Within r2SCAN, tetragonal Nb1 Pt1 V2 in P4_2/mmc is found to have a Fermi-level density of states g(EF) in the presence of SOC of 0.90 per eV per atom and a cohesive energy with SOC of 5.63 eV atom⁻¹. orthorhombic Hf5 Mg1 Ru6 in Immm was studied in r2SCAN, where its Fermi-level density of states g(EF) in the presence of SOC equals 0.35 per eV per atom and its cohesive energy with SOC equals 6.46 eV atom⁻¹. monoclinic Au2 Ba3 Rh2 in C2/m was studied in r2SCAN, where its Fermi-level density of states g(EF) in the presence of SOC equals 0.37 per eV per atom. tetragonal Al3 Au4 Ca2 Ge1 in P-4m2 was studied in r2SCAN, where its Fermi-level density of states g(EF) in the presence of SOC equals 0.36 per eV per atom. Within r2SCAN, La2NiIr4Si3 in P-4m2 is found to have a Fermi-level density of states g(EF) in the presence of SOC of 0.54 per eV per atom and a cohesive energy with SOC of 6.12 eV atom⁻¹.